DFT results

r²SCAN run on Ti2CrCoRh2Al2 (space group P-4m2, tetragonal) finished: average Ti Bader charge = 1.39 e, average Cr Bader charge = -0.02 e, average Co Bader charge = -0.86 e, average Rh Bader charge = -2.47 e, average Al Bader charge = 1.52 e
r²SCAN run on RaGd2PtO5 (space group P4/mbm, tetragonal) finished: average Ra Bader charge = 1.57 e, average Gd Bader charge = 2.12 e, average Pt Bader charge = 0.69 e, average O Bader charge = -1.30 e
r2SCAN+rVV10 run on KAg2Zn2Cl7 (space group R32, rhombohedral) finished: average K Bader charge = 0.87 e, average Ag Bader charge = 0.59 e, average Zn Bader charge = 1.20 e, average Cl Bader charge = -0.63 e
r²SCAN run on SrHgCdF6 (space group P-31c) finished: average Sr Bader charge = 1.75 e, average Hg Bader charge = 1.33 e, average Cd Bader charge = 1.50 e, average F Bader charge = -0.76 e
r²SCAN run on YRuIr2B (space group P4/mmm, tetragonal) finished: average Y Bader charge = 1.77 e, average Ru Bader charge = -0.22 e, average Ir Bader charge = -0.73 e, average B Bader charge = -0.08 e
r²SCAN run on AmB2O4Cl (space group P-1, triclinic) finished: average Am Bader charge = 2.21 e, average B Bader charge = 2.43 e, average O Bader charge = -1.58 e, average Cl Bader charge = -0.73 e
r²SCAN run on La2Rh5InB2 (space group P4/mbm, tetragonal) finished: average La Bader charge = 1.43 e, average Rh Bader charge = -0.56 e, average In Bader charge = 0.29 e, average B Bader charge = -0.17 e
r²SCAN run on Ca2Pt2Ag (space group Immm, orthorhombic) finished: average Ca Bader charge = 1.40 e, average Pt Bader charge = -1.23 e, average Ag Bader charge = -0.33 e
r²SCAN run on CaTiPt2 (space group P4/mmm, tetragonal) finished: average Ca Bader charge = 1.35 e, average Ti Bader charge = 1.64 e, average Pt Bader charge = -1.49 e
r2SCAN+rVV10 run on ordered SnBr0.5Cl1.5 (space group C2/m, monoclinic) finished: average Sn Bader charge = 1.29 e, average Br Bader charge = -0.59 e, average Cl Bader charge = -0.66 e
r²SCAN run on Zr4NiSi4 (space group C2/m, monoclinic) finished: average Zr Bader charge = 1.38 e, average Ni Bader charge = -0.85 e, average Si Bader charge = -1.16 e
r²SCAN run on MgCu4Ge2 (space group R-3m, rhombohedral) finished: average Mg Bader charge = 1.63 e, average Cu Bader charge = -0.04 e, average Ge Bader charge = -0.74 e
r²SCAN run on Sr2MgRh2 (space group P4/mbm, tetragonal) finished: average Sr Bader charge = 1.22 e, average Mg Bader charge = 1.16 e, average Rh Bader charge = -1.80 e
r²SCAN run on SrY2Ni4Ga2 (space group C2/m) finished: average Sr Bader charge = 1.29 e, average Y Bader charge = 1.56 e, average Ni Bader charge = -0.87 e, average Ga Bader charge = -0.45 e
r2SCAN+rVV10 run on LaGaSe3 (space group C2/m, monoclinic) finished: average La Bader charge = 1.88 e, average Ga Bader charge = 1.10 e, average Se Bader charge = -0.99 e
r²SCAN run on ZrMoP (space group Pnma, orthorhombic) finished: average Zr Bader charge = 1.45 e, average Mo Bader charge = 0.10 e, average P Bader charge = -1.55 e